Computed values

* SbSeBr (space group Pnma), 121Sb Mössbauer spectrum: r2SCAN+rVV10 Sb isomer shift δ (vs. InSb) -6.87 mm/s, signed quadrupole coupling constant (QCC) of Sb 8.10 mm/s, electric field gradient Vzz at Sb -18.5 ×10²¹ V/m², electric field gradient asymmetry η at the antimony nucleus 0.17
* Na₂SbO(OH)₅ (space group P1̄), 121Sb Mössbauer spectrum: r²SCAN Sb isomer shift δ (vs. InSb) 8.18 mm/s, signed quadrupole coupling constant (QCC) of Sb 4.86 mm/s, electric field gradient Vzz at Sb -11.1 ×10²¹ V/m², electric field gradient asymmetry η at the antimony nucleus 0.25
* TiSb₂ (space group I4/mcm), 121Sb Mössbauer spectrum: r²SCAN Sb isomer shift δ (vs. InSb) -0.44 mm/s, signed quadrupole coupling constant (QCC) of Sb 8.49 mm/s, electric field gradient Vzz at Sb -19.4 ×10²¹ V/m², electric field gradient asymmetry η at the antimony nucleus 0.37
* SrSbO₂I (space group Cmcm), 121Sb Mössbauer spectrum: r²SCAN Sb isomer shift δ (vs. InSb) -4.05 mm/s, signed quadrupole coupling constant (QCC) of Sb 11.25 mm/s, electric field gradient Vzz at Sb -25.7 ×10²¹ V/m², electric field gradient asymmetry η at the antimony nucleus 0.25
* K2CeSb2S6 (space group C2/m), 121Sb Mössbauer spectrum: r2SCAN+rVV10 Sb isomer shift δ (vs. InSb) -8.56 mm/s, signed quadrupole coupling constant (QCC) of Sb -1.05 mm/s, electric field gradient Vzz at Sb 2.40 ×10²¹ V/m², electric field gradient asymmetry η at the antimony nucleus 0.70
* RbGe2SbCl8 (space group P-1), 121Sb Mössbauer spectrum: r2SCAN+rVV10 Sb isomer shift δ (vs. InSb) -10.41 mm/s, signed quadrupole coupling constant (QCC) of Sb 5.02 mm/s, electric field gradient Vzz at Sb -11.5 ×10²¹ V/m², electric field gradient asymmetry η at the antimony nucleus 0.33
* HfNi₅Sb (space group P4/mmm), 121Sb Mössbauer spectrum: r²SCAN Sb isomer shift δ (vs. InSb) 1.65 mm/s, signed quadrupole coupling constant (QCC) of Sb 0.04 mm/s
* Sc₅Sb (space group Cmmm), 121Sb Mössbauer spectrum: r²SCAN Sb isomer shift δ (vs. InSb) 2.09 mm/s, signed quadrupole coupling constant (QCC) of Sb -1.60 mm/s, electric field gradient Vzz at Sb 3.66 ×10²¹ V/m², electric field gradient asymmetry η at the antimony nucleus 0.06
* Hf₂Pd₂GaSb (space group I4̄2d), 121Sb Mössbauer spectrum: r²SCAN Sb isomer shift δ (vs. InSb) 2.38 mm/s, signed quadrupole coupling constant (QCC) of Sb -0.93 mm/s, electric field gradient Vzz at Sb 2.13 ×10²¹ V/m², electric field gradient asymmetry η at the antimony nucleus 0.00
* SbP₃O₉ (space group C222₁), 121Sb Mössbauer spectrum: r²SCAN Sb isomer shift δ (vs. InSb) -10.50 mm/s, signed quadrupole coupling constant (QCC) of Sb 9.86 mm/s, electric field gradient Vzz at Sb -22.5 ×10²¹ V/m², electric field gradient asymmetry η at the antimony nucleus 0.17
* LaNi₂Sb₂ (space group C2/m), 121Sb Mössbauer spectrum: r²SCAN Sb isomer shift δ (vs. InSb) 1.45 mm/s, signed quadrupole coupling constant (QCC) of Sb -10.54 mm/s, electric field gradient Vzz at Sb 24.0 ×10²¹ V/m², electric field gradient asymmetry η at the antimony nucleus 0.05
* MgPd₇Sb₂ (space group I4/mmm), 121Sb Mössbauer spectrum: r²SCAN Sb isomer shift δ (vs. InSb) 1.40 mm/s, signed quadrupole coupling constant (QCC) of Sb 3.48 mm/s, electric field gradient Vzz at Sb -7.94 ×10²¹ V/m², electric field gradient asymmetry η at the antimony nucleus 0.00
* 6H-perovskite Ba₃CaSb₂O₉, 121Sb Mössbauer spectrum: r²SCAN Sb isomer shift δ (vs. InSb) 7.73 mm/s, signed quadrupole coupling constant (QCC) of Sb -1.28 mm/s, electric field gradient Vzz at Sb 2.93 ×10²¹ V/m², electric field gradient asymmetry η at the antimony nucleus 0.65
* NaSn₃SbTe₅ (space group R3m), 121Sb Mössbauer spectrum: r2SCAN+rVV10 Sb isomer shift δ (vs. InSb) -6.79 mm/s